DFT results

[HSE12s] LiScAgAl (F-43m): volume of the conventional unit cell = 272.5 Å³, number of atoms in the cell = 16
[r²SCAN+D4] MgCd2S3 (P3m1): unit cell volume = 145.4 Å³, number of atoms in the cell = 6